When Ba3NiSb2O9 in P63/mmc is calculated with r2SCAN+U, the electron mass (in the ab plane) is 0.39 m_e and the electron mass (along c) is 0.36 m_e.

When NaAgMoCl6 in P-31c is calculated with r2SCAN+U, the electron mass (in the ab plane) is 4.0 m_e and the electron mass (along c) is 3.3 m_e.

When Ba2SnF8 in C2/m is calculated with r2SCAN meta-GGA, the electron mass (along b) is 0.61 m_e, the electron mass (at 28° from the normal to the ab plane) is 0.80 m_e and the electron mass (at 7° from [10−1]) is 1.1 m_e.

When SrCaZnAs2 in Cmc2_1 is calculated with r2SCAN+rVV10, the electron mass (along a) is 0.15 m_e, the electron mass (along c) is 0.68 m_e and the electron mass (along b) is 1.1 m_e.

We ran r2SCAN meta-GGA on Er3NiGaS7 in P6_3 and found that its electron mass (in the ab plane) is 6.8 m_e and its electron mass (along c) is 5.3 m_e.

When LiBa2Al(CN2)4 in P212121 is calculated with r2SCAN meta-GGA, the electron mass (along a) is 1.3 m_e, the electron mass (along b) is 1.9 m_e and the electron mass (along c) is 11 m_e.

We ran r2SCAN meta-GGA on TlLuBeF6 in P2_1/m and found that its electron mass (along b) is 0.68 m_e, its electron mass (at 8° from the normal to the ab plane) is 1.0 m_e and its electron mass (at 8° from a) is 1.5 m_e.

We ran r2SCAN+rVV10 on C16H18O2 in Fdd2 and found that its electron mass (along b) is 3.6 m_e, its electron mass (along a) is 5.4 m_e and its electron mass (along c) is 12 m_e.

When Sr2InGaTe5 in Cmc2_1 is calculated with r2SCAN+rVV10, the electron mass (along a) is 0.19 m_e, the electron mass (along c) is 0.49 m_e and the electron mass (along b) is 1.2 m_e.

We ran r2SCAN meta-GGA on MgPdO3 in R3c and found that its electron mass (in the ab plane) is 1.2 m_e and its electron mass (along c) is 2.2 m_e.

When BaScF5 in C2/c is calculated with r2SCAN meta-GGA, the electron mass (along a) is 10 m_e, the electron mass (along c) is 19 m_e and the electron mass (along b) is 21 m_e.

When ZnTiO3 in P-1 is calculated with r2SCAN meta-GGA, the electron mass (at 8° from a) is 2.4 m_e, the electron mass (at 22° from [1−1−1]) is 5.0 m_e and the electron mass (at 16° from [01−1]) is 6.2 m_e.

When Rb7Au3O2 in I4/mmm is calculated with r2SCAN meta-GGA, the electron mass (in the ab plane) is 0.38 m_e and the electron mass (along c) is 17 m_e.

When CsCl2 in I4/mmm is calculated with r2SCAN+rVV10, the electron mass (in the ab plane) is 17 m_e and the electron mass (along c) is 1.2 m_e.

When La3Ti2TaO11 in Pmc2_1 is calculated with r2SCAN meta-GGA, the electron mass (along a) is 0.95 m_e and the electron mass (along c) is 3.5 m_e.

We ran r2SCAN+rVV10 on LuSeI in Pmmn and found that its electron mass (along a) is 0.33 m_e, its electron mass (along b) is 1.2 m_e and its electron mass (along c) is 1.3 m_e.